Calculations on the manganese cobalt oxide MnCoO4 in P2_1 with rVV10 (remark: doubtful; another spin order may be lower) yield a net moment of 2.00 μB/formula unit.
Calculations on TlAg2RuBr8 in P2/m with r²SCAN+rVV10 yield a net moment of 0.00 μB/formula unit.
With GGA-PBE, we obtain for intermetallic LiThTl in P6_3/mmc a net moment of 0.00 μB/formula unit.
Calculations on ThSiO4 in I41/a with r²SCAN yield a net moment of 0.00 μB/formula unit.
Calculations on the iridium telluride Ir2Te5 in Pbcn with r²SCAN+rVV10 yield a net moment of 0.00 μB/formula unit.
With r²SCAN+U, we obtain for CuNi9O10 in P-1 (remark: the magnetic order is undecided) a net moment of 1.0 μB/formula unit.
Calculations on (NO2)CoNF4 in Cm with r²SCAN+U+rVV10 yield a net moment of 0.00 μB/formula unit.
With r²SCAN, we obtain for the gadolinium titanium oxide Gd2TiO5 in Pnma (remark: the magnetic order is undecided) a net moment of 0.00 μB/formula unit.
Calculations on intermetallic Ca2MnIr2 in Immm with r²SCAN yield a net moment of 0.4 μB/formula unit.
Calculations on the potassium thulium silver oxide KTmAgO2 in R-3m with r²SCAN (remark: 4f moments left out) yield a net moment of 0.00 μB/formula unit.
With r²SCAN, we obtain for AgCu2F6 in C2/m a net moment of 3.00 μB/formula unit.
Calculations on intermetallic MnCo4Ga2Al in I4/mmm with r²SCAN yield a net moment of 5.05 μB/formula unit.
Calculations on the yttrium copper oxide YCu3O6 in I4_1/a with r²SCAN yield a net moment of 0.00 μB/formula unit.
Calculations on intermetallic Ni3Be2 in R-3m with GGA-PBEsol yield a net moment of 0.00 μB/formula unit.
Calculations on the thallium calcium fluoride Tl2CaF4 in Pbam with r²SCAN yield a net moment of 0.00 μB/formula unit.
With r²SCAN+rVV10, we obtain for CdTeO4 in P2_1/c a net moment of 0.00 μB/formula unit.